DFT results

* ZrTiV2S8 (space group C2/m): HSE06+D3(BJ) (remark: doubtful: the cell and its end members may not have kept one structure) mixing enthalpy with respect to P2/m TiVS4 and P2/m ZrVS4 8.005 meV per atom